tetragonal Sr₂MnSi₂O₇ (space group P-42₁m, No. 113) by r²SCAN+U shifted to the HSE06 gap => zero-frequency electronic refractive index 1.66, optical permittivity ε_opt 2.77, optical constant n at 589 nm 1.68, long-wavelength Δn 0.002, optical anisotropy Δn (589 nm) 0.003, Vd 58
orthorhombic SrInGa₂ (space group Pnma, No. 62) by DFT (r2SCAN) => In 5s PDOS per atom integrated over occupied states 1.1, occupied In 5s band center relative to the Fermi level -5.76 eV, In 5p PDOS per atom integrated over occupied states 2.1, occupied In 5p band center relative to the Fermi level -3.07 eV, Ga 4s PDOS per atom integrated over occupied states 1.1, occupied Ga 4s band center relative to the Fermi level -6.39 eV